Calculated properties

Formula & Symmetry & System & Theory & Remark & Result \\
\hline
amorphous B-Al-Mg-Si-O-N (cation ratio B:Al:Mg:Si = 54:28:13:5, N/(N+O) = 0.25) & - & - & r2SCAN+rVV10 & a learned potential made the glass & average Born dynamical charge of aluminum 2.76 e; average Born dynamical charge of boron 2.07 e; average Born dynamical charge of magnesium 2.12 e; average Born dynamical charge of nitrogen -1.99 e; average Born dynamical charge of oxygen -1.72 e; average Born dynamical charge of silicon 3.15 e \\
tetragonal rutile tin dioxide & - & indium at the tin position paired with nitrogen at the oxygen position (In$_\text{Sn}$–N$_\text{O}$) & DFT-HSE06 & In_Sn–N_O(+4) may not be converged; N_O(+5) can rearrange into a lower defect; N_O(+5) may not be converged; the host may rearrange around N_O(+5) & E$_{b}$ for E$_{F}$ at the VBM (isolated defects minus complex) 2.74 eV \\
InAg$_{2}$BS$_{4}$ & I-4, tetragonal & - & DFT-r2SCAN & - & modulus of elasticity in shear 18 GPa; modulus of elasticity 49 GPa \\
Na$_{2}$Mg(SO$_{4}$)$_{2}$·16H$_{2}$O & P-1, triclinic & - & r2SCAN+rVV10 & - & size of the Mg NMR quadrupolar coupling C$_{Q}$ 3.91 MHz; highest NQR transition frequency for Mg 1.17 MHz; V$_{zz}$ at the S nucleus 0.30 ×10²¹ V/m²; η$_{Q}$(S) 0.94; size of the S NMR quadrupolar coupling C$_{Q}$ 0.505 MHz; highest NQR transition frequency for S 0.287 MHz \\
CuPbF$_{6}$ & P-1, triclinic & - & r2SCAN+U & - & energy above the convex hull 0.0 meV per atom; theoretical density 5.84 g/cc; ΔE$_{f}$ with SOC -1.980 eV per atom \\
NbCaF$_{7}$ & P2$_{1}$/m, monoclinic & - & DFT-r2SCAN & - & second-order elastic constant C$_{44}$ 43.3 GPa; second-order elastic constant C$_{55}$ 37.1 GPa; second-order elastic constant C$_{66}$ 15.7 GPa; second-order elastic constant C$_{15}$ -8.3 GPa; second-order elastic constant C$_{25}$ 2.6 GPa; second-order elastic constant C$_{35}$ 27.3 GPa \\
VZn$_{2}$N$_{3}$ & Cmc2$_{1}$, orthorhombic & nitrogen vacancy defect (Va$_\text{N}$), 8b site (0.15, 0.18, 0.39) & DD-RSH-CAM & - & charge-state transition level (1+/2+) referenced to the VBM 1.17 eV; charge-state transition level (1+/2+) under the CBM 1.59 eV; charge-state transition level (0/1+) referenced to the VBM 1.31 eV; charge-state transition level (0/1+) under the CBM 1.45 eV \\
Ru$_{2}$Mn$_{2}$Ba$_{6}$Na$_{2}$O$_{17}$ & P6$_{3}$/mmc, hexagonal & - & r2SCAN+U & - & modulus of elasticity in shear 40.6 GPa; modulus of elasticity 104 GPa; Poisson ratio 0.28; theoretical density 5.54 g/cc; bulk modulus −V(∂P/∂V) 80.0 GPa; A$_{U}$ 0.13 \\
Ba$_{2}$As$_{2}$S$_{5}$ & Pca2$_{1}$, orthorhombic & - & r2SCAN+rVV10 & - & occupied S 3p band center relative to the valence band maximum -2.30 eV \\
Ba$_{4}$GeP$_{4}$ & P4$_{2}$/nmc, tetragonal & - & r2SCAN+rVV10 shifted to the HSE06 gap & - & calculated blueshift of the absorption onset from the bandgap 0.44 eV; energy at which direct absorption first reaches 10 per micrometre 1.88 eV; α$_{dir}$(589 nm) 13 per μm; ideal solar conversion efficiency of a 0.5 micron thick PV cell without phonon-assisted absorption 20.9 % \\
Sn$_{9}$Ag$_{2}$Ba$_{3}$ & Immm, orthorhombic & - & DFT-r2SCAN & - & average partial charge on barium by Bader partitioning 1.23 e; average partial charge on silver by Bader partitioning -0.28 e; average partial charge on tin by Bader partitioning -0.35 e \\
Cu$_{4}$Sc$_{3}$Si$_{4}$ & Immm, orthorhombic & - & DFT-r2SCAN & - & Sc 3d projected DOS at the Fermi level (states/eV per Sc atom) 0.36; Cu 3d projected DOS at the Fermi level (states/eV per Cu atom) 0.073; Si 3p projected DOS at the Fermi level (states/eV per Si atom) 0.14 \\